Calculations on LaMn4P12 [Im-3] with r²SCAN yield a real part of the relative permittivity at 633 nm of 18 and an ε″(633 nm) of 11.

With r2SCAN+rVV10, we obtain for an Au(110) [Fm-3m]/CdS(10-10) [P63mc] junction a smallest cross-interface atomic separation of 2.43 Å and an interface dipole of 0.0605 eV.